Compound & Symmetry & Method & Result \\
\hline
tetragonal rubidium aluminum telluride RbAlTe2 & I4/mcm, No. 140 & r2SCAN+rVV10 & unit-cell volume (16 atoms) 543.4 Å³; volume per atom 33.96 Å³ \\
trigonal intermetallic BaCaIrZn6 & P3m1, No. 156 & PBEsol & unit cell volume (Z = 1) 171.0 Å³; volume per atom 19.00 Å³ \\
Ba2MnTeO6 & P4/mmm & r2SCAN+rVV10 & volume of the unit cell (10 atoms) 137.1 Å³; volume per atom 13.71 Å³ \\
hexagonal AlBP2 & P-6m2, No. 187 & rVV10 & conventional cell volume 87.49 Å³; number of formula units Z 1; volume per atom 21.87 Å³ \\
monoclinic Bi2Sb6SeS5Te6 & Pm, No. 6 & MACE-MPA-0+D3(BJ) (machine-learned potential) & unit cell volume 566.1 Å³; number of formula units Z 1 \\
rhombohedral GeSn6C & R3m, No. 160 & GFN1-xTB (tight binding) & unit cell volume (hexagonal axes) 675.3 Å³; number of formula units Z 3 \\
tetragonal intermetallic Hf5NbAu2 & P-4m2, No. 115 & PBEsol & unit cell volume (Z = 1) 153.5 Å³ \\
orthorhombic Al4AsSb3 & Cmmm, No. 65 & PBEsol & cell volume 329.8 Å³; number of formula units Z 2 \\